Crystal & Space group & Theory & Result \\
\hline
Co$_{9}$MnNb$_{2}$ & P4/mmm & r²SCAN & local magnetic moment on Nb -0.33 Bohr magnetons; local magnetic moment on Mn 3.52 Bohr magnetons \\
Cs$_2$LaUSe$_4$ (cesium lanthanum uranium selenide) & P2/m & r²SCAN+rVV10 & local magnetic moment on U 2.69 Bohr magnetons \\
GdTl$_{3}$I$_{6}$ & C2 & r²SCAN+rVV10 & local magnetic moment on Gd 7.01 Bohr magnetons \\
RhCuSr$_{2}$O$_{6}$ & I4/m & r²SCAN & local magnetic moment on Cu 0.79 Bohr magnetons; local magnetic moment on Rh 1.15 Bohr magnetons \\
Gd2US5 & Pnma & r²SCAN & local magnetic moment on U 1.85 Bohr magnetons \\
calcium iridate (CaIrO$_{3}$) & Pnma & r²SCAN & local magnetic moment on Ir 0.46 Bohr magnetons \\
VCrKBr$_{6}$ & P$\bar{3}$1c & r²SCAN+U+rVV10 & local magnetic moment on Cr 2.98 Bohr magnetons; local magnetic moment on V 2.54 Bohr magnetons; local magnetic moment on Br -0.03 Bohr magnetons \\
PdNi$_{5}$S$_{8}$ & F$\bar{4}$3m & r²SCAN & local magnetic moment on Pd -0.11 Bohr magnetons \\
NaCu$_{2}$CmF$_{8}$ & I422 & r²SCAN+U & local magnetic moment on Cu -0.79 Bohr magnetons; Cm local moment m$_{Cm}$ 6.46 Bohr magnetons; local magnetic moment on F -0.05 Bohr magnetons \\
CsNaWF6 & P-31c & r²SCAN+U & local magnetic moment on W 0.95 Bohr magnetons; local magnetic moment on F 0.03 Bohr magnetons \\
monazite lanthanum chromate(V) & - & r²SCAN+U & local magnetic moment on Cr 0.77 Bohr magnetons \\
CuUF6 & P-1 & r²SCAN+U & local magnetic moment on Cu -0.70 Bohr magnetons; local magnetic moment on U 1.53 Bohr magnetons \\
Cr$_{2}$CuBa$_{2}$F$_{14}$ & C2/c & r²SCAN+U & local magnetic moment on Cu -0.88 Bohr magnetons; local magnetic moment on Cr 1.69 Bohr magnetons \\
Co$_{14}$FeMn & Cmmm & r²SCAN & local magnetic moment on Mn 3.34 Bohr magnetons; local magnetic moment on Fe 2.99 Bohr magnetons \\
Ga$_{7}$Fe$_{5}$Y & Imm2 & r²SCAN & local magnetic moment on Y -0.10 Bohr magnetons \\
PuSr$_{2}$KBr$_{8}$ & P2/m & r²SCAN+U & local magnetic moment on Pu 4.81 Bohr magnetons \\
NpULiSe$_{4}$ & Imma & r²SCAN+rVV10 & local magnetic moment on U 2.12 Bohr magnetons; local magnetic moment on Np 3.63 Bohr magnetons \\
AgRb$_{6}$F$_{12}$ & R$\bar{3}$ & r²SCAN & local magnetic moment on Ag -0.96 Bohr magnetons \\
MoCaLi$_{2}$F$_{8}$ & I$\bar{4}$ & r²SCAN+U & local magnetic moment on Mo 1.23 Bohr magnetons \\
PuPa$_{2}$Rb$_{3}$Te$_{6}$ & C2/m & r²SCAN+rVV10 & local magnetic moment on Pa 1.43 Bohr magnetons; local magnetic moment on Pu 5.36 Bohr magnetons \\
In$_{2}$Pt$_{9}$Rh & P4/mmm & r²SCAN & local magnetic moment on Rh 1.11 Bohr magnetons \\
Mo$_{12}$Zn$_{11}$CuO$_{48}$ & P1 & r²SCAN+U & local magnetic moment on Cu 0.73 Bohr magnetons \\
Fe$_{4}$VTi$_{3}$ & P4/mmm & r²SCAN & local magnetic moment on V -1.53 Bohr magnetons \\
Cs2Cd3ZnF12 & R-3m & r²SCAN & local magnetic moment on Cd 0.11 Bohr magnetons; local magnetic moment on Zn 0.26 Bohr magnetons \\